Simulation summary

CaIr₆Ga₁₂ [R3̄m, rhombohedral] / r²SCAN / imaginary part of the interband dielectric function at 0.5 eV 50 / imaginary part of the interband dielectric function at 0.75 eV 44 / imaginary part of the interband dielectric function at 1 eV 30 / imaginary part of the interband dielectric function at 1.25 eV 20 / imaginary part of the interband dielectric function at 1.5 eV 14 / imaginary part of the interband dielectric function at 2 eV 17
Y₄Pt₃ [R3̄, rhombohedral] / r²SCAN / imaginary part of the interband dielectric function at 0.5 eV 70 / imaginary part of the interband dielectric function at 0.75 eV 54 / imaginary part of the interband dielectric function at 1 eV 45 / imaginary part of the interband dielectric function at 1.25 eV 33 / imaginary part of the interband dielectric function at 1.5 eV 25 / imaginary part of the interband dielectric function at 2 eV 15
Ti₆Ir₂In [C2/m, monoclinic] / r²SCAN / imaginary part of the interband dielectric function at 0.5 eV 62 / imaginary part of the interband dielectric function at 0.75 eV 49 / imaginary part of the interband dielectric function at 1 eV 45 / imaginary part of the interband dielectric function at 1.25 eV 37 / imaginary part of the interband dielectric function at 1.5 eV 32 / imaginary part of the interband dielectric function at 2 eV 25
MgNi₂ [P6₃/mmc, hexagonal] / r²SCAN / imaginary part of the interband dielectric function at 0.5 eV 95 / imaginary part of the interband dielectric function at 0.75 eV 58 / imaginary part of the interband dielectric function at 1 eV 36 / imaginary part of the interband dielectric function at 1.25 eV 27 / imaginary part of the interband dielectric function at 1.5 eV 23 / imaginary part of the interband dielectric function at 2 eV 20
Zr₈Zn [I4/mmm, tetragonal] / r²SCAN / imaginary part of the interband dielectric function at 0.5 eV 118 / imaginary part of the interband dielectric function at 0.75 eV 73 / imaginary part of the interband dielectric function at 1 eV 59 / imaginary part of the interband dielectric function at 1.25 eV 37 / imaginary part of the interband dielectric function at 1.5 eV 27 / imaginary part of the interband dielectric function at 2 eV 18
SrRhZnGe2 [I-4m2] / r²SCAN / imaginary part of the interband dielectric function at 3 eV 12 / imaginary part of the interband dielectric function at 5 eV 7.6
Ba4AuSe3 [Pm-3m] / r2SCAN+rVV10 / imaginary part of the interband dielectric function at 0.5 eV 1.0 / imaginary part of the interband dielectric function at 0.75 eV 0.07 / imaginary part of the interband dielectric function at 1 eV 0.01 / imaginary part of the interband dielectric function at 1.25 eV 0.01 / imaginary part of the interband dielectric function at 1.5 eV 0.06 / imaginary part of the interband dielectric function at 2 eV 0.24
KRhHfS3 [P21/m] / r²SCAN / imaginary part of the interband dielectric function at 0.5 eV 2.3 / imaginary part of the interband dielectric function at 0.75 eV 12 / imaginary part of the interband dielectric function at 1 eV 6.5 / imaginary part of the interband dielectric function at 1.25 eV 8.4 / imaginary part of the interband dielectric function at 1.5 eV 6.6 / imaginary part of the interband dielectric function at 2 eV 2.6
Mg₅ZnIn₈ [I4̄, tetragonal] / r²SCAN / imaginary part of the interband dielectric function at 3 eV 6.4 / imaginary part of the interband dielectric function at 5 eV 1.3
CaMg₇Al₅ [Imm2, orthorhombic] / r²SCAN / imaginary part of the interband dielectric function at 0.5 eV 154 / imaginary part of the interband dielectric function at 0.75 eV 98 / imaginary part of the interband dielectric function at 1 eV 71 / imaginary part of the interband dielectric function at 1.25 eV 51 / imaginary part of the interband dielectric function at 1.5 eV 35 / imaginary part of the interband dielectric function at 2 eV 21
ZrNiPdAl [P-3m1] / r²SCAN / imaginary part of the interband dielectric function at 0.5 eV 44 / imaginary part of the interband dielectric function at 0.75 eV 34 / imaginary part of the interband dielectric function at 1 eV 28 / imaginary part of the interband dielectric function at 1.25 eV 18 / imaginary part of the interband dielectric function at 1.5 eV 16 / imaginary part of the interband dielectric function at 2 eV 12
Cu₃Te₂ [P2₁/m, monoclinic] / r²SCAN / imaginary part of the interband dielectric function at 3 eV 11 / imaginary part of the interband dielectric function at 5 eV 8.9
PrCdTl [P6₃/mmc, hexagonal] / r²SCAN / imaginary part of the interband dielectric function at 3 eV 18 / imaginary part of the interband dielectric function at 5 eV 5.8
Pt₃Ag₂Au [P3̄m1, trigonal] / r²SCAN / imaginary part of the interband dielectric function at 0.5 eV 39 / imaginary part of the interband dielectric function at 0.75 eV 39 / imaginary part of the interband dielectric function at 1 eV 32 / imaginary part of the interband dielectric function at 1.25 eV 24 / imaginary part of the interband dielectric function at 1.5 eV 19 / imaginary part of the interband dielectric function at 2 eV 15
ScZr₇ [Fm3̄m, cubic] / r²SCAN / imaginary part of the interband dielectric function at 0.5 eV 52 / imaginary part of the interband dielectric function at 0.75 eV 44 / imaginary part of the interband dielectric function at 1 eV 37 / imaginary part of the interband dielectric function at 1.25 eV 28 / imaginary part of the interband dielectric function at 1.5 eV 24 / imaginary part of the interband dielectric function at 2 eV 18
Ba2PdGa2 [C2/m] / r²SCAN / imaginary part of the interband dielectric function at 0.5 eV 58 / imaginary part of the interband dielectric function at 0.75 eV 43 / imaginary part of the interband dielectric function at 1 eV 25 / imaginary part of the interband dielectric function at 1.25 eV 24 / imaginary part of the interband dielectric function at 1.5 eV 18 / imaginary part of the interband dielectric function at 2 eV 11
SrMg₂IrGa [P4/mmm, tetragonal] / r²SCAN / imaginary part of the interband dielectric function at 0.5 eV 1.6 / imaginary part of the interband dielectric function at 0.75 eV 4.7 / imaginary part of the interband dielectric function at 1 eV 7.4 / imaginary part of the interband dielectric function at 1.25 eV 6.5 / imaginary part of the interband dielectric function at 1.5 eV 9.5 / imaginary part of the interband dielectric function at 2 eV 9.5
La₅Ge₅Si₂ [C2/m, monoclinic] / r²SCAN / imaginary part of the interband dielectric function at 3 eV 13 / imaginary part of the interband dielectric function at 5 eV 8.7
Y₂IrZnC [P4/mmm, tetragonal] / r²SCAN / imaginary part of the interband dielectric function at 0.5 eV 27 / imaginary part of the interband dielectric function at 0.75 eV 24 / imaginary part of the interband dielectric function at 1 eV 23 / imaginary part of the interband dielectric function at 1.25 eV 16 / imaginary part of the interband dielectric function at 1.5 eV 15 / imaginary part of the interband dielectric function at 2 eV 17
Ta₅Ni [C2/m, monoclinic] / r²SCAN / imaginary part of the interband dielectric function at 3 eV 15 / imaginary part of the interband dielectric function at 5 eV 13
Hf₂FeZn [P4/mmm, tetragonal] / r²SCAN / imaginary part of the interband dielectric function at 3 eV 18 / imaginary part of the interband dielectric function at 5 eV 9.2
CaAu₂Ge [Pnma, orthorhombic] / r²SCAN / imaginary part of the interband dielectric function at 3 eV 12 / imaginary part of the interband dielectric function at 5 eV 5.8
Zr₂BC [Cmcm, orthorhombic] / r²SCAN / imaginary part of the interband dielectric function at 0.5 eV 20 / imaginary part of the interband dielectric function at 0.75 eV 14 / imaginary part of the interband dielectric function at 1 eV 11 / imaginary part of the interband dielectric function at 1.25 eV 13 / imaginary part of the interband dielectric function at 1.5 eV 17 / imaginary part of the interband dielectric function at 2 eV 15
AgAu₃Zn₈ [Fmmm, orthorhombic] / r²SCAN / imaginary part of the interband dielectric function at 3 eV 9.4 / imaginary part of the interband dielectric function at 5 eV 4.2